HSE06 + spin-orbit coupling predicts that In0.3125Al0.6875As0.125Sb0.875/AlAs0.4375Sb0.5625 on InAs(001) has a valence band offset of In0.3125Al0.6875As0.125Sb0.875 with respect to AlAs0.4375Sb0.5625 of 0.343 eV, a computed band gap of In0.3125Al0.6875As0.125Sb0.875 of 1.295 eV and a computed band gap of AlAs0.4375Sb0.5625 of 1.336 eV. PBEsol+DMFT gives Cr2TaMoC4 in P2/m a maximum long-time d-shell magnetic moment in the paramagnetic phase of 1.537 Bohr magnetons and a largest instantaneous d-shell magnetic moment of 2.352 Bohr magnetons. HSE06+D3 gives CrFKO3 in P1, No. 1 a computed minimum direct band gap of 4.45 eV, a density of 2.75 g/cc and a decomposition energy (negative if stable) of 96 meV per atom. When CrFKO3 (tetragonal, I41/a) is measured, the density is 2.66 g/cm³ (single crystal). PET-OMAD-S (machine-learned potential) predicts that AuCu2Zn3 in P4/mmm, No. 123 (remark: doubtful: it relaxed to a cell whose proportions differ from the given one's by over 8%; without LO-TO splitting) has an ω_max(Γ) of 194 1/cm. DFT (r2SCAN) gives a (110)-oriented B2BeCN4 surface in I-4, No. 82 a surface ionization potential of 5.76 eV. r²SCAN with HSE06 band edges gives interstitial chromium in cubic O3Sc2 in Ia-3, No. 206 (remark: further charges may be stable) a (+4/+5) charge transition level above the VBM of 0.05 eV, a (+4/+5) charge transition level below the CBM of 5.65 eV, a (+3/+4) charge transition level above the VBM of 0.57 eV and a (+3/+4) charge transition level below the CBM of 5.12 eV. DFT (r2SCAN) predicts that B14Rh20Y7 in Fmmm, No. 69 has an Y 4d electron count per atom (filled states) of 1.9, an Y 4d-band center vs. E_F (occupied states) of -3.02 eV, a Rh 4d electron count per atom (filled states) of 8.2, a Rh 4d-band center vs. E_F (occupied states) of -3.48 eV, a B 2p electron count per atom (filled states) of 2.4 and a B 2p-band center vs. E_F (occupied states) of -4.39 eV. r²SCAN with HSE06 band edges predicts that aluminum replacing tin in Ca2O10Si2SnTi in P-1, No. 2 (growth conditions giving the lowest defect formation energy) has a charge-state -1 formation energy (E_F at the VB maximum) of 3.06 eV. DFT (r2SCAN) predicts that a (110)-oriented Be2W surface in I4/mmm, No. 139 has an electron work function of 4.31 eV. DFT (r2SCAN) predicts that Sr3Cu4Si2 in C2/m has a Si-site V_zz of 1.32 ×10²¹ V/m² and an EFG asymmetry (Si) of 0.41. HSE06 + spin-orbit coupling predicts that the interface of GaSb with AlSb, pseudomorphic on GaAs0.3Sb0.7(110) has a conduction band offset of AlSb with respect to GaSb of -0.0342 eV, a valence band offset of GaSb with respect to AlSb of 0.408 eV, a computed band gap of GaSb of 0.572 eV and a computed band gap of AlSb of 0.946 eV. In experiments on the interface of GaSb with AlSb, the conduction band offset is 0.487 eV (AlSb's edge is the higher, 300 K) and the valence band offset is 0.4 eV (in size, superlattice, photoemission). r²SCAN+U predicts that Co4KO12P3 in Pnnm, No. 58 has a m_e* (DOS) of 21 m0, a conduction-band effective DOS at 300 K of 2.4e+21 cm^-3, an energy separation to the next conduction band of the same spin of 0.00 eV, a separation between the spin-up and spin-down conduction band minima of 0.50 eV, a hole effective mass of 15 m0 and a hole DOS effective mass of 5.4 m0. r²SCAN+rVV10 gives NiPtTe3 in R-3m a partial DOS of Ni 3d states at E_F per eV and Ni atom of 0.54, a partial DOS of Pt 5d states at E_F per eV and Pt atom of 0.18, a partial DOS of Te 5s states at E_F per eV and Te atom of 0.021 and a partial DOS of Te 5p states at E_F per eV and Te atom of 0.32. r²SCAN+rVV10 predicts that a film of orthorhombic Ba2ZnSb2(011) on orthorhombic Ca2SnO4(010) has a work of separation per unit area of 1.21 J m-2, a shortest interatomic distance across the interface of 1.95 angstrom and an interface dipole barrier of -1.02 eV. PET-MAD-S 1.6 (machine-learned potential) predicts that Ca3W2N6 in I4/mmm (-3.6% biaxial strain in the (001) plane) has a lowest Γ-point phonon frequency excluding acoustic modes (imaginary reported as negative) of 17.23 1/cm. DFT (r2SCAN) predicts that a (111)-oriented cubic OSZr surface (3 S termination above 3 Zr, from the bulk band edges) has a surface electron affinity of 4.30 eV.